Simulation summary

DFT (r2SCAN) gives the point defect Os_Hf in a-Hf2Si2N2O5 (site-averaged, EF at VBM, referenced to hcp Os and hcp Hf) (remark: the same calculation in HSE06 failed its lab check in oxides; a learned potential made the glass) a formation energy (charge +2) of 6.34 eV, a formation energy (charge +1) of 7.04 eV, a formation energy (charge 0) of 8.43 eV, a formation energy (charge -1) of 10.28 eV and a formation energy (charge -2) of 12.69 eV.
DFT (r2SCAN) predicts that Rh on Al's site in amorphous HfAl2O5 (mean over sites, Fermi level at the valence band's top, against fcc Rh and fcc Al) (remark: the same calculation in HSE06 failed its lab check; a learned potential made the glass) has a formation energy (charge +1) of 6.12 eV, a formation energy (charge 0) of 7.03 eV, a formation energy (charge -1) of 9.28 eV and a formation energy (charge -2) of 12.63 eV.
DFT (r2SCAN) gives the point defect P_O in a-Si2N2O (site-averaged, EF at the VBM, relative to black P and molecular O2) (remark: the same calculation in HSE06 failed its lab check in oxides; a learned potential made the glass) a formation energy (charge +1) of 6.11 eV, a formation energy (charge 0) of 7.02 eV and a formation energy (charge -1) of 8.52 eV.
DFT (r2SCAN) predicts that the point defect Zn_i in a-InGaZnO4 (averaged over sites, EF − Ev = 0, μ(Zn) = E(hcp Zn) per atom) (remark: the same calculation in HSE06 failed its lab check; a learned potential made the glass; only 1 of 6 sites gave a value) has a formation energy (charge 0) of 0.37 eV.
DFT (r2SCAN) predicts that Mo on Ta's site in amorphous Ta2O5 (mean over sites, Fermi level at the valence band's top, against bcc Mo and bcc Ta) (remark: the same calculation in HSE06 failed its lab check; a learned potential made the glass) has a formation energy (charge +1) of 1.51 eV, a formation energy (charge 0) of 3.81 eV, a formation energy (charge -1) of 6.73 eV and a formation energy (charge -2) of 10.25 eV.
DFT (r2SCAN) predicts that the point defect W_Al in a-Al2MgO4 (site-averaged, EF at the VBM, referenced to bcc W and fcc Al) (remark: the same calculation in HSE06 failed its lab check; a learned potential made the glass) has a formation energy (charge +3) of 0.07 eV, a formation energy (charge +2) of 1.23 eV, a formation energy (charge +1) of 3.39 eV, a formation energy (charge 0) of 6.38 eV and a formation energy (charge -1) of 10.24 eV.